| Crystal | Symmetry | Method | Remark | Result |
|---|---|---|---|---|
| Cu5Sn2Ta2Te10 | P-4 | r2SCAN+rVV10 | - | magnetic moment 0.00 μB per formula unit |
| tetragonal Co3FeAl4 | P4/mmm | TASK | other calculations of this phase find no net moment | total spin moment per formula unit 0.92 μB |
| Cs4NiAs2Cl12 | R-3m | GGA-PBE | another spin order may be lower | magnetic moment 2.00 μB per formula unit |
| tetragonal FeCo2Ni | P4/mmm | GGA-PBE | - | magnetic moment 6.40 μB/formula unit |